formula & symmetry & theory & result \\
\hline
RbIn2 & Pm-3m & DFT-r2SCAN & volume of the unit cell 384.7 Å³; number of formula units Z 3; volume per atom 42.74 Å³ \\
Cl2 O2 Rb2 Th1 & I4/mmm, No. 139 & DFT-HSE06 & volume of the unit cell 355.6 Å³; number of atoms in the cell 14 \\
B2 C2 V5 & P6$_3$/mmc, No. 194 & DFT-PBE & volume of the unit cell (Z = 2) 182.2 Å³ \\
V2MoMn & F-43m & DFT-PBEsol & volume of the unit cell 203.9 Å³; number of formula units Z 4 \\
AgCoF4 & Cmcm & r2SCAN+U & volume of the unit cell (Z = 4) 361.9 Å³ \\
CaMo2O4 & Fd-3m & r2SCAN+U+rVV10 & volume of the unit cell (56 atoms) 757.1 Å³; volume per atom 13.52 Å³ \\
iron cobalt germanide Fe$_2$CoGe & P4/mmm, No. 123 & rVV10 & volume of the unit cell (Z = 1) 48.01 Å³; volume per atom 12.00 Å³ \\
Ca2 O8 Si3 & C2/m, No. 12 & DFT-r2SCAN & volume of the unit cell (Z = 2) 271.3 Å³ \\